First-principles data

## CaNiAuSi₂ [I-4m2]
LDA results
conventional cell volume: 163.0 Å³
number of atoms in the cell: 10

## Cs3K3As2 [R-3m]
PBEsol results
conventional cell volume (hexagonal axes, 24 atoms): 1181 Å³

## Sb₃B₅N₈ [P3m1]
PBE+D3(BJ) results
conventional cell volume: 188.4 Å³
number of atoms in the cell: 16
volume per atom: 11.77 Å³

## MgZn2Se2Te [Cm]
PBEsol results
conventional cell volume (12 atoms): 305.8 Å³

## K₂Cu₂VTe₄ [C222]
r²SCAN+rVV10 results
conventional cell volume: 511.6 Å³
number of atoms in the cell: 18

## BiSbTe₅ [Cm]
rVV10 results
conventional cell volume: 522.0 Å³
number of atoms in the cell: 14
volume per atom: 37.29 Å³

## BaCaF₂ [R-3m]
r²SCAN results
conventional cell volume (hexagonal axes): 315.8 Å³
number of formula units Z: 3

## ZrBe2H2 [P-3m1]
r²SCAN results
conventional cell volume: 42.00 Å³
number of atoms in the cell: 5

## TiNiAl₅ [P4/mmm]
r²SCAN+rVV10 results
conventional cell volume (Z = 1): 106.0 Å³
volume per atom: 15.14 Å³

## Cr₃Ta₈O₂₄ [Pmm2]
r²SCAN+U results
conventional cell volume: 406.0 Å³
number of atoms in the cell: 35

## NaCdCl₃ [Pm-3m]
CHGNet 0.3.0 (machine-learned potential) results
conventional cell volume: 144.7 Å³
number of atoms in the cell: 5
volume per atom: 28.93 Å³

## SrMn₃O₆ [Cc]
r²SCAN+U results
conventional cell volume: 488.0 Å³
number of formula units Z: 4

## bcc Ta
revTPSS results
conventional cell volume (2 atoms): 35.47 Å³
volume per atom: 17.73 Å³

## Ni₂TeO [P4/mmm]
PBEsol results
remark: not the ground state
conventional cell volume (4 atoms): 57.11 Å³
volume per atom: 14.28 Å³

## In₄GaAsSb₄ [Imm2]
PBEsol results
conventional cell volume: 641.2 Å³
number of formula units Z: 2

## Ag3PO4 [I-42m]
r²SCAN results
conventional cell volume: 228.4 Å³
number of atoms in the cell: 16
volume per atom: 14.28 Å³

## SrCaO₂ [P-6m2]
PBEsol results
conventional cell volume: 60.35 Å³
number of atoms in the cell: 4
volume per atom: 15.09 Å³

## Mg₃Ir₂Ag [P4/mmm]
PBEsol results
conventional cell volume (6 atoms): 93.13 Å³

## Al₄B₂N₂AsP₃ [P1]
HSE06 results
conventional cell volume: 169.6 Å³
number of formula units Z: 1
volume per atom: 14.14 Å³

## SrAgAu₂Al₂ [P-3m1]
r²SCAN results
conventional cell volume (6 atoms): 127.0 Å³

## Sn₃(SO₄)₂(SeO₄)₄ [P-1]
r²SCAN+rVV10 results
conventional cell volume: 445.2 Å³
number of formula units Z: 1

## Ag3AsS4 [I-42m]
HSE06 results
conventional cell volume: 369.8 Å³
number of atoms in the cell: 16

## ZrPd₁₅In₄ [P4/mmm]
r²SCAN results
conventional cell volume (20 atoms): 320.0 Å³
volume per atom: 16.00 Å³

## InAuO [Cmme]
PBE results
conventional cell volume (Z = 4): 258.5 Å³
volume per atom: 21.54 Å³